{"formula": "Ge2LaLi", "sg": "Pnma, No. 62", "xc": "r2SCAN", "K_0 [GPa]": 58}
{"formula": "Ir3Ru", "sg": "P-6m2, No. 187", "xc": "BEEF-vdW", "atomic volume [A^3/atom]": 14}
{"formula": "Cu2SSe2Sn", "sg": "Cmc21, No. 36", "xc": "r2SCAN, harmonic", "maximum phonon frequency (r2SCAN) [1/cm]": 289, "ω_min at cell-doubling q-points (r2SCAN, negative if imaginary) [1/cm]": 39, "r2SCAN first phonon gap ω_top/ω_bottom (no gap = 1)": 1.15, "single-axis r.m.s. atomic displacement √⟨u²⟩ of Sn at T = 0 K (r2SCAN meta-GGA) [Å]": 0.0398, "centroid of the Sn-projected phonon DOS calculated with r2SCAN [1/cm]": 131, "tin mean force constant ⟨F⟩ calculated with r2SCAN [N/m]": 166}
{"formula": "La2PdS5", "sg": "P21/c, No. 14", "xc": "r2SCAN+rVV10", "total magnetic moment per atom [Bohr magnetons per atom]": 0.0}
{"formula": "BCr2InS6", "sg": "P21/m, No. 11", "xc": "r2SCAN+rVV10", "theoretical smallest valence-to-conduction band separation at the same k-point [eV]": 1.30}
{"formula": "PAt3", "sg": "R-3", "case": "+0.75% biaxial strain in the (0001) plane", "xc": "HSE06+D3(BJ)", "theoretical minimum direct energy gap [eV]": 2.196, "m_h* (harmonic average over directions) [m0]": 0.935}
{"formula": "NiPdZr4", "sg": "Cmmm, No. 65", "xc": "r2SCAN", "intensity reflection coefficient at 450 nm [%]": 56, "intensity reflection coefficient at 550 nm [%]": 59, "intensity reflection coefficient at 633 nm [%]": 63, "intensity reflection coefficient at 650 nm [%]": 64}
{"formula": "INTh", "sg": "P4/nmm, No. 129", "case": "iodine self-interstitial", "xc": "r2SCAN+rVV10 with HSE06 band edges", "(0/+) donor level above the valence band [eV]": 1.77, "donor ionization energy (0/+) [eV]": 1.95, "acceptor ionization energy (−/0) [eV]": 2.12, "(−/0) acceptor level below the conduction band [eV]": 1.60}
{"formula": "As2Cd4Cs2KRbSb2", "sg": "P1, No. 1", "xc": "HSE06", "atomic volume [A^3/atom]": 34}
{"formula": "Cu3KO6Sn2", "sg": "C2/m, No. 12", "xc": "r2SCAN", "enthalpy of formation [eV/atom]": -1.3}
{"formula": "CdMgO4Zn2", "sg": "R3m, No. 160", "case": "biaxially strained by +2% in the (11-20) plane", "xc": "r2SCAN", "electron effective mass [m0]": 0.21}
{"formula": "AgMg6Ni2", "sg": "Immm, No. 71", "xc": "r2SCAN", "L*": 86, "CIELAB a* (+ red, − green)": 1, "CIELAB b*": -1, "chroma C*": 2}